Computed values

SrZnAsH (R-3m) by HSE06 -> calculated band gap Eg 1.42 eV
CuPd2Te2 (Ibam) by r2SCAN -> DOS(EF) (with SOC) 0.55 per eV per atom
PtIrSi (P4/nmm) by MACE-MPA-0 (machine-learned potential) -> C11 296.0 GPa, C12 175.1 GPa, C13 179.7 GPa, C33 342.1 GPa, C44 -22.01 GPa
romarchite (tin monoxide), Ga–F defect pair (Ga(Sn)–F(O)) by r2SCAN -> E(+2/0) - E_VBM -0.05 eV
C24H24F6PS16 (P-1) by r2SCAN+rVV10 -> zz component of the P electric-field-gradient tensor in its principal axis system -0.22 ×10²¹ V/m², quadrupole asymmetry parameter for phosphorus 0.34
amorphous Sm0.9Sc0.1O1.5/4H-SiC interface by r2SCAN (remark: a learned potential made the glass) -> dielectric film density 6.711 g/cm³, ε∞ of the gate dielectric 3.983
Pb2Nb2O7 (C2/m) by r2SCAN -> hole eff. mass (directional harmonic avg.) 0.727 m_e
Sr2La2CoW2O12 (R-3m) by r2SCAN+U -> minimum W–O interatomic distance 1.85 Å, minimum Co–O interatomic distance 2.03 Å, minimum Sr–O interatomic distance 2.60 Å, minimum La–O interatomic distance 2.66 Å
Ga0.5625Al0.4375P/AlP0.9375As0.0625 heterojunction on GaP(001) by HSE06 with spin–orbit coupling -> Ec(AlAs0.0625P0.9375) - Ec(Al0.4375Ga0.5625P) -0.355 eV, Ev(Al0.4375Ga0.5625P) - Ev(AlAs0.0625P0.9375) 0.275 eV, calculated band gap Eg of Ga0.5625Al0.4375P 2.216 eV, calculated band gap Eg of AlP0.9375As0.0625 2.135 eV
La2O3(0001) (A-type sesquioxide structure)–Ti(0001) interface by r2SCAN+rVV10 (remark: this method failed a lab check: a work of adhesion's change between two substrates) -> interfacial cleavage energy 2.14 J/m2, work of adhesion (limited to the metal's work of cohesion) 2.14 J/m2, Young–Dupré contact angle 96 °
Li2Ti6O13 (lithium hexatitanate) (C2/m), at 300 K by r2SCAN -> intragrain lattice thermal conductivity along a for a grain size of 100 nm 2.5 W/m-K, lattice contribution to the thermal conductivity along b within one grain of size 100 nm 5.0 W/m-K, κL along c in a single 100 nm grain 3.9 W/m-K
α-alumina (R-3c), O–Ge defect pair (O(i)–Ge(Al)) by HSE06 (remark: shallow levels aren't counted) -> max. stable charge state 2 e, lowest charge at which the defect is stable -3 e